Calculated properties

Compound  Symmetry  Case  Theory  Remark  Result
BaSr2S3  P-3m1  valence-band holes  r2SCAN+SOC  -  absolute Seebeck coefficient S(T = 600 K) at doping level N = 1e+18 cm⁻³ 676 μV K⁻¹; absolute Seebeck coefficient S(T = 600 K) at doping level N = 1e+19 cm⁻³ 479 μV K⁻¹; absolute Seebeck coefficient S(T = 600 K) at doping level N = 1e+20 cm⁻³ 288 μV K⁻¹; absolute Seebeck coefficient S(T = 600 K) at doping level N = 1e+21 cm⁻³ 131 μV K⁻¹
Sr3Hf2O7  Ccce  n-type carriers  r2SCAN+SOC  -  absolute Seebeck coefficient S(T = 600 K) at doping level N = 1e+18 cm⁻³ -657 μV K⁻¹; absolute Seebeck coefficient S(T = 600 K) at doping level N = 1e+19 cm⁻³ -460 μV K⁻¹; absolute Seebeck coefficient S(T = 600 K) at doping level N = 1e+20 cm⁻³ -269 μV K⁻¹; absolute Seebeck coefficient S(T = 600 K) at doping level N = 1e+21 cm⁻³ -112 μV K⁻¹
CaLaNS  R3m  holes  HSE06+SOC  -  absolute Seebeck coefficient S(T = 600 K) at doping level N = 1e+18 cm⁻³ 827 μV K⁻¹; absolute Seebeck coefficient S(T = 600 K) at doping level N = 1e+19 cm⁻³ 628 μV K⁻¹; absolute Seebeck coefficient S(T = 600 K) at doping level N = 1e+20 cm⁻³ 430 μV K⁻¹; absolute Seebeck coefficient S(T = 600 K) at doping level N = 1e+21 cm⁻³ 237 μV K⁻¹
AgZn2GaSe4  Pm  n-type carriers  r2SCAN+SOC  The undoped crystal's own electrons and holes change the coefficient by 10 μV/K or more up to 10¹⁸ per cm³ at 300 K, up to 10¹⁹ at 600 K and up to 10¹⁹ at 900 K, and the second set's often at heavier doping and lower temperature too. Those values hang on the gap, and on giving electrons and holes the same relaxation time. r2SCAN usually makes a gap too narrow. HSE06 gives these bands a gap of 0.53 eV  absolute Seebeck coefficient S(T = 600 K) at doping level N = 1e+18 cm⁻³ -66 μV K⁻¹; absolute Seebeck coefficient S(T = 600 K) at doping level N = 1e+19 cm⁻³ -98 μV K⁻¹; absolute Seebeck coefficient S(T = 600 K) at doping level N = 1e+20 cm⁻³ -55 μV K⁻¹
BiSbS3  Pnma  n-type carriers  HSE06+SOC  -  absolute Seebeck coefficient S(T = 600 K) at doping level N = 1e+18 cm⁻³ -559 μV K⁻¹; absolute Seebeck coefficient S(T = 600 K) at doping level N = 1e+19 cm⁻³ -362 μV K⁻¹; absolute Seebeck coefficient S(T = 600 K) at doping level N = 1e+20 cm⁻³ -174 μV K⁻¹; absolute Seebeck coefficient S(T = 600 K) at doping level N = 1e+21 cm⁻³ -26 μV K⁻¹
Ba3Y2O6  I4/mmm  n-type carriers  HSE06+SOC  -  absolute Seebeck coefficient S(T = 600 K) at doping level N = 1e+18 cm⁻³ -615 μV K⁻¹; absolute Seebeck coefficient S(T = 600 K) at doping level N = 1e+19 cm⁻³ -417 μV K⁻¹; absolute Seebeck coefficient S(T = 600 K) at doping level N = 1e+20 cm⁻³ -219 μV K⁻¹; absolute Seebeck coefficient S(T = 600 K) at doping level N = 1e+21 cm⁻³ -52 μV K⁻¹
InSbSe  Cm  n-type carriers  HSE06+SOC  -  absolute Seebeck coefficient S(T = 600 K) at doping level N = 1e+18 cm⁻³ -423 μV K⁻¹; absolute Seebeck coefficient S(T = 600 K) at doping level N = 1e+19 cm⁻³ -233 μV K⁻¹; absolute Seebeck coefficient S(T = 600 K) at doping level N = 1e+20 cm⁻³ -107 μV K⁻¹
Ba2ZnSbN  P21/m  holes  HSE06+SOC  -  absolute Seebeck coefficient S(T = 600 K) at doping level N = 1e+18 cm⁻³ 546 μV K⁻¹; absolute Seebeck coefficient S(T = 600 K) at doping level N = 1e+19 cm⁻³ 348 μV K⁻¹; absolute Seebeck coefficient S(T = 600 K) at doping level N = 1e+20 cm⁻³ 161 μV K⁻¹; absolute Seebeck coefficient S(T = 600 K) at doping level N = 1e+21 cm⁻³ 31 μV K⁻¹